Computed values

crystal; space group; theory; unit cell volume (12 atoms) [Å³]; volume per atom [Å³]
CaIrInGa2Al; Pmma, No. 51; SevenNet-l3i5 (machine-learned potential); 237.1; 19.76